Simulation summary

Crystal, Space group, System, Theory, Remark, Result, expt.
ZrSnS4, P-3m1, 2 + 2 superlattice, r2SCAN+D3(BJ), -, crystallographic density Dx 4.104 g/cm³; ⟨dNN⟩ 2.566 Å; unit cell dimension a 3.665 Å; length of lattice vector c 23.53 Å; avg. distance from Sn to its 6 NNs 2.570 Å; avg. distance from Zr to its 6 NNs 2.561 Å, -
C12H17PS3, P21, -, r2SCAN+rVV10, -, C–H nearest-neighbor distance 1.08 Å; nearest-neighbour C–C distance 1.39 Å; C–P nearest-neighbor distance 1.81 Å; C–S nearest-neighbor distance 1.81 Å; P–S nearest-neighbor distance 1.97 Å, -
gurimite (barium orthovanadate), -, -, HSE06+BSE, -, binding energy of the lowest zero-momentum exciton 1.961 eV; E_opt (first bright exciton) 4.025 eV; refractive index at 589 nm including excitonic effects 2.000, -
CCuS2V2, P3m1, -, r²SCAN, -, ρλ along the c-axis 41.34 10⁻¹⁶ Ω m², -
Pd3Sb4Sr2Zr, P-4m2, -, r²SCAN, -, shear modulus 24.2 GPa; elastic modulus 65.7 GPa; transverse contraction ratio 0.36; crystallographic density Dx 7.24 g/cm³; bulk modulus 78.2 GPa; universal anisotropy 0.03, -
AsBi2SbSe2Te4, Pm, -, PET-OMAD-S+D3(BJ) (machine-learned potential), -, Voigt–Reuss–Hill shear modulus 21.79 GPa; modulus of elasticity (Hill average) 56.74 GPa; largest normal-mode wavenumber at the simulation cell's Brillouin-zone center 175.9 1/cm; Poisson's ratio from the Hill-averaged bulk and shear moduli 0.302, -
V4ZnAlC2, P-6m2, +1% uniaxial strain along [1-100], HISS, -, N(E) within ~0.2 eV of EF 0.458 states/eV per atom; strain energy per atom 1.123 meV/atom; stress along the uniaxial loading direction (positive for tension) 2.840 GPa, -
fcc Ar, Fm-3m, -, r2SCAN+D3(BJ), -, V/N 37.1 A^3/atom, -
"cubic LaPb3(110)/fcc copper(110) stack, lattice match 3", -, -, r2SCAN+rVV10, -, interface separation energy 2.14 J/m2; shortest distance across the interface 2.68 Å; contact potential difference Φ(LaPb3) − Φ(Cu) -1.25 eV, -
BaSr2Te3, Immm, -, r2SCAN+rVV10, -, electron effective mass along the a axis 0.36 m_0; me*[001] 0.37 m_0; electron effective mass along b 0.38 m_0, -
InSbSn3, Imm2, -, "Meep, on r2SCAN", -, ER of the wire-grid polarizer (WGP) at 365 nm 46.1 dB; wire-grid transmittance T at λ = 365 nm 61 %, -
magnesium aluminate spinel, Fd-3m, "uniaxial ε_[110] = +2%, ε⊥ = 0", optB88-vdW, -, theoretical direct band gap 5.258 eV, -
VW3Se6Te2, P-6m2, -, r²SCAN, -, spin polarization near the Fermi level -31.31 %; largest on-site spin moment 0.987 Bohr magnetons, -
C16H17N3O4, P-1, -, r2SCAN+rVV10, -, hull distance 289 meV/atom; E_coh per atom 4.87 eV/atom; crystallographic density Dx 1.46 g/cm³, -
Pd2Si2TiV, P21/m, "double counting: fixed, bands: pbesol, kelvin: 600", PBEsol+DMFT at 600 K with a fixed double counting, -, "DMFT magnetic-ion character of the band-edge states (lesser of the two edge values, 0 if there is no gap or a broad band defines it) 0.00 %", -
GeRhTe3, R-3, "oxygen incorporated on the tellurium sublattice, under the most favorable growth conditions for the defect", r2SCAN+rVV10 with HSE06 band edges, -, defect formation energy of the 0 charge state for EF at the valence band edge 2.98 eV; defect formation energy of the -1 charge state for EF at the valence band edge 3.38 eV; defect formation energy of the -2 charge state for EF at the valence band edge 4.11 eV, -
Cs3OCl, Pnma, -, r2SCAN+rVV10, -, hull distance 0.0 meV/atom; E_coh per atom 2.97 eV/atom; crystallographic density Dx 4.50 g/cm³, -
Ca4RhAu, C2/c, -, r²SCAN, -, shear modulus 15.4 GPa; elastic modulus 40.2 GPa; transverse contraction ratio 0.31; crystallographic density Dx 4.50 g/cm³; bulk modulus 34.7 GPa; universal anisotropy 1.3, -
In4Zn, I4/mmm, -, r²SCAN, "metallic, and in good metals electrons carry most of the heat", bulk/shear modulus ratio 10.5; P-wave velocity VP 2.63 km/s; transverse elastic wave velocity vt 0.76 km/s; average elastic wave velocity vm 0.87 km/s; Debye temperature 90 K; κ_min 0.28 W m-1 K-1, -
GaIn7O12, C2/c, "indium-site vacancy, Wyckoff 4a (0, 0, 0), at the chemical potential limit that most favors the defect", r2SCAN with HSE06 band edges, -, defect formation energy of the +2 charge state for EF at the valence band edge 4.28 eV; defect formation energy of the +1 charge state for EF at the valence band edge 4.88 eV; defect formation energy of the 0 charge state for EF at the valence band edge 6.20 eV; defect formation energy of the -2 charge state for EF at the valence band edge 9.20 eV; defect formation energy of the -3 charge state for EF at the valence band edge 11.09 eV, -
sodium hexafluoroiridate(IV), P-31m, at 2.5 GPa, HSE, -, V/N 12.9 A^3/atom, -
Eu2Ni2Si, Immm, -, r²SCAN, -, total magnetic moment per atom 2.80 μB per atom, -
Sr2CrCl6, P21/c, -, r2SCAN+U+rVV10, -, 3d-projected electron count per Cr site in the occupied bands 4.6; occupied Cr 3d band center relative to the valence band maximum -2.11 eV; 3p-projected electron count per Cl site in the occupied bands 5.7; occupied Cl 3p band center relative to the valence band maximum -3.81 eV, -
Ir3Mg, Imm2, -, r²SCAN, -, Mg–Ir nearest-neighbor distance 2.65 Å, -
AlF6Mg, Fm-3m, -, r²SCAN, -, vibrational Helmholtz energy A_vib at 50 K 55 meV/atom; vibrational Helmholtz energy A_vib at 100 K 53 meV/atom; vibrational Helmholtz energy A_vib at 200 K 42 meV/atom; vibrational Helmholtz energy A_vib at 298 K 22 meV/atom; vibrational Helmholtz energy A_vib at 600 K -77 meV/atom; vibrational Helmholtz energy A_vib at 1000 K -266 meV/atom, -
MnNi3, P63/mmc, -, r²SCAN, -, largest atomic magnetic moment 3.58 Bohr magnetons; magnetic polarization J 1.47 T; Fermi-level spin polarization magnitude 55 %; E(lowest non-FM order) − E(FM) 71 meV per magnetic atom, "MnNi3 (L1_2, Pm-3m): saturation magnetisation 1 T; MnNi3 (Pm-3m): ordered moment 3.18 μB (powder, for Mn, ordered, W = 0.905, neutron diffraction)"
laitakarite (Bi4Se3), R-3m, electrons, HSE06+SOC, -, thermoelectric power at 600 K and a carrier density of 1e+18 cm⁻³ -70 μV/K; thermoelectric power at 600 K and a carrier density of 1e+19 cm⁻³ -71 μV/K; thermoelectric power at 600 K and a carrier density of 1e+20 cm⁻³ -74 μV/K; thermoelectric power at 600 K and a carrier density of 1e+21 cm⁻³ -47 μV/K, -
trifluorophenylboronic acid, P-1, -, r2SCAN+rVV10, -, 2p-projected electron count per C site in the occupied bands 2.6; occupied C 2p band center relative to the valence band maximum -4.93 eV; 1s-projected electron count per H site in the occupied bands 0.5; occupied H 1s band center relative to the valence band maximum -6.36 eV; 2p-projected electron count per B site in the occupied bands 1.3; occupied B 2p band center relative to the valence band maximum -5.26 eV, -
In3Mg, I4/mmm, -, OFR2, -, V/N 23.7 A^3/atom, -
O12Sb5Y3, I-43m, -, "r2SCAN with the gap of HSE06, with independent particles", -, maximum refractive index over all polarization directions at a wavelength of 450 nm 2.26, -
NaCuAsO4, I-4, -, GGA-PBEsol, -, formation enthalpy -1.21 eV/atom, -
GePt2Zr2, P4/mbm, -, r²SCAN, -, EFG Vzz (Zr) 9.53 ×10²¹ V/m²; quadrupole asymmetry parameter for zirconium 0.71; magnitude of e²qQ/h at the Zr site 40.6 MHz; highest nuclear quadrupole resonance frequency of zirconium 11.3 MHz; quadrupole asymmetry parameter for germanium 0.00, -